First-principles data

Calculations on a nanosheet of aluminum monoselenide in P6_3mc (2-layer) with r²SCAN+D3(BJ) yield a cleaving energy of 0.2 J m-2.